DFT results

* SrRh2InGe (P4/nmm): r2SCAN meta-GGA distance between the nearest rhodium and germanium atoms 2.47 Å, distance between the nearest rhodium and indium atoms 2.74 Å, distance between the nearest strontium and rhodium atoms 3.26 Å